Hf₂ZrNiPd₃As₄ in Pm; r²SCAN; Hf 5d partial density of states at the Fermi level per eV per Hf atom: 0.18; Zr 4d partial density of states at the Fermi level per eV per Zr atom: 0.28; Ni 3d partial density of states at the Fermi level per eV per Ni atom: 0.17; Pd 4d partial density of states at the Fermi level per eV per Pd atom: 0.061; As 4s partial density of states at the Fermi level per eV per As atom: 0.004; As 4p partial density of states at the Fermi level per eV per As atom: 0.062